Ag7Al3 (Amm2)
functional: HSE06, intrinsic part, bands filled at 300 K
spin Hall conductivity (HSE06): -98 ħ/e S/cm
unconventional spin Hall conductivity (HSE06, spin polarisation along the spin flow): 173 ħ/e S/cm